| formula | symmetry | case | theory | energy relative to the unstrained cell [meV/atom] | uniaxial stress, positive in tension [GPa] |
|---|---|---|---|---|---|
| antifluorite Mg2Si | - | +1.5% uniaxial strain parallel to [001] | PET-OMat-S (machine-learned potential) | 1.779 | 1.728 |
| B2NP | P-4m2 | +1% uniaxial strain along [001] | GFN1-xTB (tight binding) | 1.084 | 3.925 |